Simulation summary

FeMoSbO6 (space group P42nm) / r2SCAN+U / ab-plane hole mass: 24 mₑ / c-axis hole effective mass: 19 mₑ
K3CaCd2F9 (space group P-3m1) / r2SCAN / ab-plane hole mass: 2.2 mₑ / c-axis hole effective mass: 2.6 mₑ
Zn3Mn2Si4O14 (space group C2/c) / r2SCAN+U / c-axis hole effective mass: 1.9 mₑ
Rb2InBr5 (space group I4mm) / r2SCAN+rVV10 / ab-plane hole mass: 1.8 mₑ / c-axis hole effective mass: 3.9 mₑ
Ra3CaAm2O9 (space group P-3m1) / r2SCAN / ab-plane hole mass: 3.3 mₑ / c-axis hole effective mass: 31 mₑ
C12H8Cl2MnN4 (space group P21/c) / r2SCAN+rVV10 / effective hole mass parallel to a: 1.7 mₑ
Eu2GeB2O8 (space group Pbcn) / r2SCAN / effective hole mass parallel to a: 2.7 mₑ / b-axis hole mass m_h,b: 5.1 mₑ / c-axis hole effective mass: 5.4 mₑ
InSbTe3 (space group Pnma) / r2SCAN+rVV10 / b-axis hole mass m_h,b: 0.24 mₑ / c-axis hole effective mass: 1.2 mₑ / effective hole mass parallel to a: 1.2 mₑ
Li2C5O5·2H2O (space group C2/c) / r2SCAN+rVV10 / c-axis hole effective mass: 1.6 mₑ / b-axis hole mass m_h,b: 5.1 mₑ / m_h* (⊥ bc plane): 30 mₑ
C5H5Cs (space group Pnma) / r2SCAN+rVV10 / c-axis hole effective mass: 4.3 mₑ / b-axis hole mass m_h,b: 5.4 mₑ / effective hole mass parallel to a: 18 mₑ
CaNiTi2O6 (space group C2/c) / r2SCAN+U / hole effective mass at 9° from the c* axis: 1.8 mₑ / m_h at 9° to [100]: 4.3 mₑ / b-axis hole mass m_h,b: 46 mₑ
K4As2O7 (space group C2/c) / r2SCAN / hole effective mass m_h* at 12° to the [10−1] axis: 33 mₑ